{"formula": "Na2Li3CoO4", "sg": "No. 58", "xc": "r²SCAN+U", "mean Bader basin volume (Na) [Å³]": 8.3, "mean Bader basin volume (Li) [Å³]": 2.9, "mean Bader basin volume (Co) [Å³]": 9.9, "mean Bader basin volume (O) [Å³]": 17.3}